| Compound | Symmetry | Case | Theory | Remark | Result |
|---|---|---|---|---|---|
| substitutional Pb on Ge or Si sites at the Ge/Si₀.₂₅Ge₀.₇₅(001) interface | - | areal density 0.79 × 10¹⁴ cm⁻² | r²SCAN | the alloy is an ordered stand-in | energy of segregation to the interface from within Si₀.₂₅Ge₀.₇₅ 0.00 eV; ΔE_seg (bulk Ge → interface) -0.01 eV; change in the band offsets of Ge relative to Si₀.₂₅Ge₀.₇₅ 0.00 eV |
| KSn₂VBr₈ | P1̄ | - | r2SCAN+U+rVV10 | - | m_h* (13° from c*) 3.4 m_0; effective hole mass 13° away from the [110] direction 5.6 m_0; effective hole mass 8° away from the [11̄0] direction 22 m_0 |